1. PtFe8Nb3 [R3m, rhombohedral]: r2SCAN μ_0M 1.24 T, degree of spin polarisation at the Fermi energy -2 %
2. ULi5O6 [C2/m, monoclinic]: r2SCAN μ_0M 0.10 T, degree of spin polarisation at the Fermi energy -85 %
3. Eu2(SO4)3 [R-3c]: r2SCAN μ_0M 0.45 T
4. GaIr3Sc4 [P4/mmm, tetragonal]: r2SCAN μ_0M 0.015 T, degree of spin polarisation at the Fermi energy 22 %